Computed values

Calculations on orthorhombic europium (Eu) (Cmme) with r2SCAN yield an electric field gradient V_zz at Eu of 1.28 ×10²¹ V/m², an EFG asymmetry parameter η at the Eu site of 0.16, a magnitude of the Eu quadrupole coupling constant of 27.9 MHz and a highest ν_NQR(Eu) of 8.32 MHz.
In experiments on Mn3Ir (L12 (AuCu3 type), Pm-3m), the band gap is 0 eV (metallic, no gap). With r2SCAN, we obtain for Mn3Ir (P4/mmm) a theoretical band gap of 0.00 eV.